Computed values

Calculations on Ni2Ti3V(PO4)6 (P1) with hybrid DFT (HSE06) yield a maximum magnitude of the atomic-sphere moment μ(Ni) of 1.78 μ_B, a maximum magnitude of the atomic-sphere moment μ(V) of 1.52 μ_B and a maximum magnitude of the atomic-sphere moment μ(Ti) of 0.69 μ_B.
With r²SCAN+rVV10, we obtain for Pnma YAlO3(001) on Im-3m W(110) (remark: an idealized interface; this method failed its lab check) an inverse interfacial capacitance density at fixed ionic positions of -0.7 m²/F and an additional equivalent oxide thickness (EOT) with clamped ions of -0.3 Å.
Calculations on Zn2RbCsSb2 (P-3m1) with r²SCAN+rVV10 yield an in-plane (ab) hole effective mass of 0.24 m_0 and a hole effective mass along the c axis of 5.4 m_0.
With hybrid DFT (HSE06), we obtain for a complex of a vanadium-on-Si substitution and a P-on-Si substitution in 4H-silicon carbide (remark: shallow levels aren't counted) a highest stable q of 2 e and a q_min (most negative stable charge) of 0 e.
With r²SCAN+DMFT at 600 K with a fixed double counting, we obtain for Mo2MnB2 (P4/mbm) (double counting: fixed, bands: r2scan, kelvin: 600) a spectral weight on magnetic ions normalised to the total at the poorer edge of the DMFT energy gap, assigned 0 if there is no gap or a broad band sets it of 0.00 %.
Calculations on C24H16HgMn2N4S6Sb2 (P-1) with r²SCAN+rVV10 yield a linear pressure coefficient of Eg of -77.2 meV/GPa, a computed dE_g/d ln V of 1.14 eV, a computed hydrostatic deformation potential of the lowest direct gap (dE/d ln V) of 1.17 eV, a d ln M/d ln V of 0.04 and a bulk modulus of 14.8 GPa.
Calculations on Al2GeTe2 (P21/m) with r²SCAN+rVV10 yield a B0 of 26 GPa.
Calculations on the (100) surface of Ag2ZnIn (I4/mmm) (8.3 Å film) with r²SCAN+SOC yield a vacuum work function of 4.31 eV.
With DFT (r2SCAN), we obtain for Hf2GaN (R3m) a shear modulus of elasticity of 112 GPa, an E of 275 GPa, a ν of 0.23, a density ρ of 11.9 g cm⁻³, a bulk modulus of 168 GPa and a universal elastic anisotropy index of 0.06.
Calculations on WNaK2F6 (Fm-3m) with r²SCAN+U yield a computed lowest direct bandgap of 3.41 eV.
Calculations on Ba2KCsSb2 (P-6m2) (superlattice period 2 + 2) with hybrid DFT (HSE06) yield a mean atomic volume of 40.8 Å^3/atom.
With r²SCAN with HSE06 band edges, we obtain for the WNi4/Si(001) metal-semiconductor junction (remark: this method failed its lab check) an n-type Schottky barrier of 0.56 eV and a p-type Schottky barrier of 0.55 eV.
Calculations on LiSi (lithium monosilicide) (P3m1) with HSE06+D3(BJ) yield a DOS within ~0.2 eV of EF of 0.060 states/eV per atom.
With r²SCAN+SOC, we obtain for Rh2LaBaGe2 (P4mm) an E_form of -0.80 eV per atom.
With DFT (PBEsol), we obtain for W3Ti (P4/nmm) a DOS within ~0.2 eV of EF of 0.968 states/eV per atom.
Calculations on Rb2GeCl4F2 (C2/m) with r²SCAN+rVV10 yield an electron effective mass along [010] of 0.57 m_0, an effective electron mass in the c direction of 0.65 m_0 and an effective mass of electrons normal to the (100) plane of 1.4 m_0.